DFT results

The (110) surface plane of ordered Ga0.875Al0.125Sb (space group F-43m, cubic) was studied in RPBE (remark: relaxed again to a volume 9% larger than its try's), where its RPBE adsorption energy of C equals 4.02 eV.